Calculated properties

Task: estimate the r2SCAN+rVV10 result for C$_{14}$H$_{24}$Si$_{2}$ (C2/m, #12).
Answer: energy above hull 114 meV/atom, cohesive energy 4.45 eV/atom and density 1.09 g/cm³

Task: estimate the r2SCAN+rVV10 result for thallium magnesium neptunium selenide (Tl$_{3}$Mg$_{2}$NpSe$_{6}$) (C2/m, #12).
Answer: energy above hull 53 meV/atom, cohesive energy 3.69 eV/atom and density 7.20 g/cm³

Task: estimate the r²SCAN result for hexagonal perovskite Ba$_{5}$Nb$_{4}$O$_{15}$.
Answer: energy above hull 0.0 meV/atom, cohesive energy 6.48 eV/atom and density 6.24 g/cm³

Task: estimate the r2SCAN+U result for francium lithium molybdenum fluoride (Fr$_{2}$LiMoF$_{6}$) (Fm$\bar{3}$m, #225).
Answer: energy above hull 32 meV/atom, density 6.41 g/cm³ and formation energy with spin-orbit coupling -2.947 eV/atom

Q: What does r2SCAN+rVV10 give for C$_{18}$H$_{17}$BrN$_{2}$O$_{2}$ (P2$_{1}$, #4)?
A: The energy above hull is 209 meV/atom, the cohesive energy is 5.01 eV/atom and the density is 1.66 g/cm³.

Task: estimate the r2SCAN+rVV10 result for C12H32CaO19 (C2).
Answer: energy above hull 148 meV/atom, cohesive energy 4.34 eV/atom and density 1.73 g/cm³

Q: What does r2SCAN+U+rVV10 give for Cs3AgCo2Cl8 (P-3m1)?
A: The energy above hull is 27 meV/atom and the density is 3.57 g/cm³.

Q: What does r2SCAN+rVV10 give for rubidium lead mercury iodide (Rb$_{2}$PbHgI$_{6}$) (P1, #1)?
A: The energy above hull is 54 meV/atom, the cohesive energy is 2.40 eV/atom, the density is 4.88 g/cm³ and the formation energy with spin-orbit coupling is -0.946 eV/atom.

Task: estimate the r2SCAN+rVV10 result for AlPo (P6$_{3}$/mmc, #194).
Answer: energy above hull 12 meV/atom, cohesive energy 3.31 eV/atom, density 5.81 g/cm³ and formation energy with spin-orbit coupling -0.112 eV/atom

Q: What does r2SCAN+U give for LiCo(SeO4)2 (C2/m)?
A: The energy above hull is 31 meV/atom and the density is 4.09 g/cm³.

Task: estimate the r2SCAN+rVV10 result for indium gallium aluminum antimonide (InGaAlSb$_{3}$) (Imm2, #44).
Answer: energy above hull 13 meV/atom, cohesive energy 3.17 eV/atom, density 5.21 g/cm³ and formation energy with spin-orbit coupling -0.202 eV/atom

Q: What does r²SCAN give for sodium lithium thorium sulfide (NaLiThS$_{3}$) (P2$_{1}$/m, #11)?
A: The energy above hull is 47 meV/atom, the cohesive energy is 4.78 eV/atom, the density is 4.30 g/cm³ and the formation energy with spin-orbit coupling is -1.869 eV/atom.

Task: estimate the r²SCAN result for ZnIrF6 (R-3).
Answer: energy above hull 0.0 meV/atom, cohesive energy 3.75 eV/atom, density 6.21 g/cm³, formation energy with spin-orbit coupling -2.044 eV/atom and cohesive energy with spin-orbit coupling 3.69 eV/atom

Task: estimate the r2SCAN+rVV10 result for calcium lead bromide (Ca$_{5}$PbBr$_{12}$) (C2/m, #12).
Answer: energy above hull 7 meV/atom, cohesive energy 3.86 eV/atom, density 3.86 g/cm³ and formation energy with spin-orbit coupling -2.066 eV/atom

Q: What does r2SCAN+rVV10 give for sodium silver mercury chloride (Na$_{2}$AgHgCl$_{5}$) (Cmc2$_{1}$, #36)?
A: The energy above hull is 46 meV/atom, the cohesive energy is 2.75 eV/atom, the density is 4.07 g/cm³ and the formation energy with spin-orbit coupling is -1.335 eV/atom.

Q: What does r2SCAN+U give for magnesium chromium tin oxide (Mg$_{30}$CrSnO$_{32}$) (P4/mmm, #123)?
A: The energy above hull is 87 meV/atom, the density is 3.81 g/cm³ and the formation energy with spin-orbit coupling is -2.888 eV/atom.

Task: estimate the r2SCAN+U result for V$_{3}$O$_{4}$F$_{2}$ (P1, #1).
Answer: energy above hull 27 meV/atom and density 4.43 g/cm³

Task: estimate the r2SCAN+rVV10 result for cesium silver chloride (CsAg$_{3}$Cl$_{4}$) (Cmmm, #65).
Answer: energy above hull 130 meV/atom, cohesive energy 2.91 eV/atom and density 4.40 g/cm³

Task: estimate the r2SCAN+U result for CaMn(SO4)2 (C2/m).
Answer: energy above hull 18 meV/atom and density 3.07 g/cm³

Task: estimate the r²SCAN result for lithium silver sulfide (Li$_{5}$AgS$_{3}$) (C2/c, #15).
Answer: energy above hull 17 meV/atom, cohesive energy 3.44 eV/atom and density 2.72 g/cm³

Task: estimate the r2SCAN+U+rVV10 result for strontium calcium manganese chloride (SrCa$_{2}$MnCl$_{8}$) (P2/m, #10).
Answer: energy above hull 39 meV/atom and density 2.60 g/cm³

Task: estimate the r2SCAN+rVV10 result for potassium manganese thorium selenide (KMnThSe$_{4}$) (P2$_{1}$/m, #11).
Answer: energy above hull 77 meV/atom, cohesive energy 4.52 eV/atom, density 5.56 g/cm³ and formation energy with spin-orbit coupling -1.445 eV/atom

Q: What does r2SCAN+rVV10 give for francium potassium yttrium iodide (Fr$_{2}$KYI$_{6}$) (Fm$\bar{3}$m, #225)?
A: The energy above hull is 31 meV/atom, the density is 4.51 g/cm³ and the formation energy with spin-orbit coupling is -1.672 eV/atom.

Q: What does r2SCAN+rVV10 give for Dy$_{2}$CBrCl (P3m1, #156) (remark: 4f levels left out)?
A: The energy above hull is 2 meV/atom and the density is 6.67 g/cm³.